Calculated properties

compound & symmetry & method & total magnetic moment [μB per formula unit] \\
\hline
PdFe2 & Immm & r2SCAN & 6.23 \\
Ba2Bi3 & Pmmm & PBE & 0.00 \\
K3Cu8Se6 & C2/m & r2SCAN & 0.00 \\
LiCoWCl6 & P321 & r²SCAN+U+rVV10 & 0.00 \\
SbInNi2O6 & R3 & PBE+D2 & 0.00 \\
Ta5Nb2Fe & Pbam & r2SCAN & 0.2 \\
Y4GeSe3 & I4/mmm & r2SCAN & 0.00 \\
CsKTe & P4/nmm & HSE06+D3 & 0.00 \\